First-principles data

Crystal & Symmetry & Case & Theory & Remark & Result \\
\hline
monazite-type LaO$_{4}$V & - & - & DFT-r2SCAN & - & gravimetric heat capacity at constant volume (298 K) 0.443 J g⁻¹ K⁻¹ \\
LaVS3 & Pnma & - & DFT-r2SCAN & - & site-averaged V spin moment (incl. induced contributions) 2 μ_B \\
HfRu2Te6 & Pbca & - & r2SCAN+rVV10 & - & ρ 8.70 g/cm^3; energy relative to competing phases 202 meV atom⁻¹; E$_{coh}$ 4.30 eV/atom; Fermi-level density of states 0.11 per eV per atom \\
CoCs$_{2}$S$_{4}$V & Fddd, orthorhombic & - & r2SCAN+rVV10 & - & energy above the ground-state hull 0.0 meV atom⁻¹; E$_{coh}$ 4.23 eV/atom; ρ 3.67 g/cm^3 \\
D03 Ta$_{3}$W & - & neutral vacancy on the tantalum sublattice, Wyckoff position 4a at (0, 0, 0), Ta-rich limit & DFT-r2SCAN & - & defect formation energy (no ionic relaxation) 3.33 eV; change in total magnetic moment 0.0 μ_B \\
AcAs & Fm-3m, cubic & - & DFT-r2SCAN & - & lattice contribution to the thermal conductivity at 300 K, maximized over direction (Boltzmann equation, r2SCAN functional) 10.07 W m⁻¹ K⁻¹ \\
BaCr$_{2}$O$_{8}$Zn & R-3, rhombohedral & neutral vacancy on the chromium sublattice, 36 atoms per supercell & DFT-r2SCAN & - & net spin magnetic moment per cell 6 μ_B; maximum spin magnetic moment on a single atom 1.448 μ_B \\
Na$_{3}$Os$_{5}$Pb$_{2}$ & P2$_{1}$/c, monoclinic & - & DFT-r2SCAN & - & net magnetization 0.00 Bohr magnetons per atom \\
C$_{7}$Si$_{4}$Zr$_{3}$ & R3m, rhombohedral & - & DFT-PBEsol & without LO-TO splitting & highest optical phonon frequency at Γ 840 cm-1 \\
Co$_{5}$Li & P4/mmm, tetragonal & - & DFT-HSE06 & - & softest optical mode frequency at q = 0 (negative if unstable) 60.99 cm-1 \\
C$_{2}$H$_{8}$NO$_{5}$P & P2$_{1}$/c, monoclinic & - & r2SCAN+rVV10 & - & average volume per atom 8.8 Å³/atom \\
cubic La$_{2}$O$_{3}$ & - & mobile electrons & r2SCAN + SOC & - & maximum power factor per unit relaxation time (PF/τ) at 600 K 7.5 ×10¹⁰ W/(m K² s); maximum power factor per unit relaxation time (PF/τ) at 900 K 10 ×10¹⁰ W/(m K² s) \\
Sr2CaPbS4 & P2/m & Al substituting for Pb, 16.7% Al & DFT-HSE06 & - & calculated largest E$_{g}$ near the Fermi energy 1.680 eV; calculated E$_{LUMO}$ − E$_{HOMO}$ 0.824 eV; net spin magnetic moment per cell 1 μ_B; maximum spin magnetic moment on a single atom 0.414 μ_B \\
Cu$_{12}$Ga$_{2}$Zn$_{5}$ & C2/m, monoclinic & - & DFT-r2SCAN & - & average net Bader charge per Cu atom -0.13 e; average net Bader charge per Zn atom 0.21 e; average net Bader charge per Ga atom 0.24 e \\
Al$_{4}$Fe$_{7}$Ga & P-3m1, trigonal & - & DFT-PBEsol & - & density of states within about 0.4 eV of the Fermi energy 0.822 states/eV per atom; DOS spin polarization near E$_{F}$ -30.38 %; maximum spin magnetic moment on a single atom 2.184 μ_B \\
Fe$_{3}$Ir$_{4}$Ni & I4/mmm, tetragonal & 193Ir Mössbauer parameters & DFT-r2SCAN & - & isomeric shift of iridium referred to Ir metal 0.46 mm/s \\